Computed values

alpha-cristobalite SiO2 (space group P41212)
functional: MACE-MPA-0 (machine-learned potential)
volume of the unit cell: 186.1 Å³
number of formula units Z: 4

Zr2CN (space group P63/mmc)
functional: r2SCAN meta-GGA
conventional cell volume (8 atoms): 102.8 Å³

Zn2Sn2Sb3P (space group C2)
functional: r2SCAN+rVV10
unit cell volume (16 atoms): 457.9 Å³
volume per atom: 28.62 Å³

NaCl-type BaO
functional: AFQMC
volume of the conventional unit cell: 169.5 Å³
number of formula units Z: 4

Mo3Cr3Ge2 (space group R32)
functional: GGA-PBE
cell volume (hexagonal axes, Z = 3): 332.0 Å³
volume per atom: 13.83 Å³

VMo2NbS8 (space group P2/m)
functional: r2SCAN meta-GGA
unit cell volume (12 atoms): 212.3 Å³
volume per atom: 17.69 Å³

CoBi2O6 (space group P-31m)
functional: r2SCAN+rVV10
volume of the unit cell: 111.5 Å³
number of atoms in the cell: 9

TaGaF6 (space group Fm-3m)
functional: HSE06 hybrid DFT
volume of the conventional unit cell: 767.7 Å³
number of atoms in the cell: 32

BaNi2As2 (space group C2/m)
functional: PET-OMat-S (machine-learned potential)
unit-cell volume: 203.6 Å³
number of atoms in the cell: 10

SnPtS4 (space group C2/m)
functional: r2SCAN+rVV10
cell volume: 251.3 Å³
number of atoms in the cell: 12

NaH2AlCO5 (space group Imma)
functional: DFT-LDA
unit cell volume (40 atoms): 370.4 Å³

BaLa3Te4 (space group R-3m)
functional: r2SCAN+rVV10
conventional cell volume (hexagonal axes, 24 atoms): 855.8 Å³

CoNi2Ga (space group P4/mmm)
functional: HSE06 hybrid DFT
remark: doubtful
volume of the unit cell (Z = 1): 46.91 Å³

BaHo2ZnO5 (space group Pnma)
functional: B3LYP
unit cell volume (Z = 4): 507.2 Å³

InGaAl4N2As4 (space group Cm)
functional: PET-OMat-S (machine-learned potential)
cell volume V: 479.8 Å³
number of formula units Z: 2

Mg5ZnAs4 (space group Pm)
functional: r2SCAN+rVV10
volume of the unit cell: 204.4 Å³
number of formula units Z: 1
volume per atom: 20.44 Å³